At the HSE06 level, NaBaCrCl₆ (space group P312) shows a max. abs. magnetic moment per Cr atom (within atomic spheres) of 2.77 μB.
According to r2SCAN, Ti₄Sn₂CO (space group P3̄m1) has a product of resistivity and electron mean free path along the least favourable axis of 29.9 ×10⁻¹⁶ Ω m².
According to r2SCAN, Cu₂Mg₁₁O₁₃ (space group C2/m) (absolute temperature 600 K) has a median phonon mean free path for heat conduction of 17 nm, a median vg (heat carriers) of 4.4 km s⁻¹ and a thermal-conductivity-weighted median phonon lifetime of 4.1 ps.
At the r2SCAN level, TiAuGa₂ (space group P4/mmm) shows a mean density of states in a window of roughly ±0.4 eV centred on EF of 0.453 states/eV per atom and a highest Gamma-point phonon wavenumber of the calculated cell of 254.6 cm⁻¹.
According to r2SCAN, against HSE06's band edges, Co on In's site in In2AlN3 (space group Cmc21) has a position of the defect's donor level below E_CBM of 1.18 eV, an acceptor transition level relative to the valence band maximum of 1.83 eV and a deepest defect level measured from the nearest band edge of 0.88 eV.
According to r2SCAN+SOC, the point defect As_{Sb} in In₄N₂PSb (space group Amm2) (1/4 substitution) has a mean density of states in a window of roughly ±0.4 eV centred on EF of 0.134 states/eV per atom.
At the r2SCAN+rVV10 level, F-43m HfPdSn(110) on P42/nmc ZrO2(100) shows a work of separation W_sep of 1.95 J m⁻², a shortest interatomic distance across the interface of 1.95 Å and an interface dipole (ID) of 1.62 eV.
According to r2SCAN+rVV10, CsAuBr2Cl6 (space group P1) has a principal EFG component Vzz at the Cs site of 1.92 ×10²¹ V/m², a Cs quadrupolar asymmetry parameter ηQ of 0.85, a Cs quadrupolar coupling magnitude of 0.159 MHz and a highest-frequency Cs NQR line of 0.031 MHz.
At the PBEsol level, Be₂PbS₃ (space group P3̄m1) shows a single-crystal elastic constant C33 of 195.9 GPa, a single-crystal elastic constant C44 of 40.06 GPa, a ν (Hill average) of 0.307, a polycrystalline longitudinal elastic wave velocity vl of 5.058 km s⁻¹, an aggregate shear-wave velocity VS of 2.670 km s⁻¹ and a Debye temperature ΘD from the average sound velocity of 353.6 K.
According to r2SCAN, CuAuGa₂Te₄ (space group Pc) has a formation energy from the elements of -0.3 eV atom⁻¹.
At the PBEsol level, Ni₇Ge₂Si₂ (space group P3m1) (at 6 GPa) shows a mean density of states in a window of roughly ±0.4 eV centred on EF of 0.495 states/eV per atom.
According to PBEsol, La2Au2Cu (space group C2/m) (remark: without LO-TO splitting) has a highest-frequency Γ mode without LO–TO splitting of 183 cm⁻¹.
At the r2SCAN+rVV10 level, WMoSe₃S (space group P6̄m2) shows an effective mass of electrons in the (001) plane of 0.29 m₀.
At the r2SCAN level, AuInS₂ (space group P6₃/mmc) (absolute temperature 600 K) shows a median group velocity of heat-carrying phonons along the direction of highest thermal conductivity of 2.2 km s⁻¹ and a median phonon lifetime (heat-carrying modes, κ_max direction) of 13 ps.
According to r2SCAN+U+rVV10, TlCuMnCl₅ (space group C2/c) has an energy above the ground-state hull of 63 meV atom⁻¹, a calculated density of 4.17 g/cm^3 and a formation energy with SOC of -1.112 eV atom⁻¹.
At the r2SCAN level, superfluorous phase B (Mg₁₀Si₃O₁₄F₄) shows an electron Fröhlich coupling constant of 2.10, an electron polaron binding energy of 182 meV, a polaron mass for electrons of 0.64 m₀, a hole polaron coupling constant (Froehlich alpha) of 17.9 and an average LO phonon energy of 85 meV.
At the PBEsol level, Ti₂IrB₂ (space group P4/mbm) (remark: without LO-TO splitting) shows a highest-frequency Γ mode without LO–TO splitting of 716 cm⁻¹.
At the r2SCAN level, Sr₄Pt₃Au (space group Pmm2) shows a product of resistivity and electron mean free path along the least favourable axis of 51.7 ×10⁻¹⁶ Ω m².
At the r2SCAN level, Pt2MnSi (space group Pmmm) shows a largest atomic magnetic moment of 4.14 μB, a saturation magnetization of 0.00 T, a Fermi-level spin polarization magnitude of 0.00 % and a magnetic energy difference ΔE = E_other − EFM (lowest-energy other order) of -5 meV per magnetic atom.
According to HSE06 with spin-orbit coupling where it matters, Zn₃SbI₃ (space group Pm) (carriers: both) has an effective mass of electrons of 0.24 m₀.
In the lab, HgTe (F-43m) shows a surface ionisation energy of 5.5 eV (photoelectric threshold). According to r2SCAN+rVV10, mercury(II) telluride(100) surface (space group F4̄3m) has a surface ionization energy of 5.1 eV.
At the r2SCAN+rVV10 and r2SCAN level, SrCaS₂ (space group P4/nmm) shows a frequency of the strongest IR mode of 183 cm⁻¹, a band strength A of the most intense IR absorption of 651 km/mol, a total IR intensity of 1587 km/mol and a highest infrared-active longitudinal optical mode frequency of 344 cm⁻¹.
At the r2SCAN+rVV10 level, bilayer PdS2 (remark: this method failed a lab check: work of separation) shows an ideal work of separation of 0.407 J m⁻².
According to r2SCAN+U, ZnFeRhO₄ (space group Imma) has a total magnetic moment per atom of 0.0 μB per atom.
According to r2SCAN, Hf₂RhPt₅ (space group Pbam) has an average Hf Bader charge of 1.97 e, an average Rh Bader charge of -0.40 e and an average Pt Bader charge of -0.71 e.
At the r2SCAN level, BiScNpO₆ (space group P3̄1c) shows a formation energy from the elements of -2.8 eV atom⁻¹.
According to HSE06, a thin film exposing the (101) face of Ta₄FeRh (~8 Å thick, outermost Fe replaced by Mn) has a computed energy gap of 0.0 eV.
According to r2SCAN, LaPu2N4 (space group Cmc21) has a saturation magnetization of 0.76 T.
According to r2SCAN, Hf₃ZnC₂ (space group P6₃/mmc) has a bulk modulus K of 154 GPa.
At the r2SCAN + spin-orbit coupling level, holes in β-LiAl (space group Fd-3m) (remark: The undoped crystal's own electrons and holes change the coefficient by 10 μV/K or more up to 10²⁰ per cm³ at 300 K, up to 10²¹ at 600 K and up to 10²¹ at 900 K, and the second set's often at heavier doping and lower temperature too. Those values, of which some even have their sign reversed, hang on the overlap, and on giving electrons and holes the same relaxation time. r2SCAN can close a real gap. HSE06 gives these bands no gap) shows an absolute Seebeck coefficient S(T = 300 K) at doping level N = 1e+18 cm⁻³ of -17 uV/K, an absolute Seebeck coefficient S(T = 300 K) at doping level N = 1e+19 cm⁻³ of -17 uV/K, an absolute Seebeck coefficient S(T = 300 K) at doping level N = 1e+20 cm⁻³ of -15 uV/K and an absolute Seebeck coefficient S(T = 300 K) at doping level N = 1e+21 cm⁻³ of 14 uV/K.
According to PET-OMat-S (machine-learned potential), Au₂B (space group P6₃/mmc) has a volume of 15 Å³ per atom.
According to r2SCAN, Zr₅Ge₃ (space group P6₃/mcm) (at 6 GPa) has a relative volume change of -4.201 %.